Computed values

We ran r²SCAN+U+rVV10 on TlCuHgCl₅ (C2/c) and found that its volume of the unit cell (32 atoms) is 847.4 Å³ and its volume per atom is 26.48 Å³.
When wurtzite BeSe is calculated with r²SCAN+D3(BJ), the volume of the unit cell (Z = 2) is 67.90 Å³.